| formula | symmetry | case | functional | remark | result |
|---|---|---|---|---|---|
| Nb1 S6 Se2 W3 | P-6m2 | - | PBEsol+DMFT | - | highest long-lived on-site d-electron moment in the paramagnetic (PM) phase 0.227 μB; largest instantaneous d-shell magnetic moment 1.706 μB |
| O7 Pr3 Sb1 | Cmcm | (001) surface, outermost layer 2 O, subsurface PrSb, from the bulk band edges | r²SCAN | 4f levels left out | VBM depth below vacuum 5.91 eV |